Calculated properties

WRh7 intermetallic in Fm-3m | GFN1-xTB (tight binding) | volume of the conventional unit cell (Z = 4) 461.4 Å³
CsCl-type NiTi | DFT-PBEsol | volume of the conventional unit cell (Z = 1) 26.20 Å³ | volume per atom 13.10 Å³
Pd2Ge in P63/mmc | PET-OMat-S (machine-learned potential) | volume of the conventional unit cell 91.97 Å³ | number of formula units Z 2
LaNiGa2 intermetallic in Cmmm | PET-OMAD-S (machine-learned potential) | volume of the conventional unit cell (16 atoms) 306.3 Å³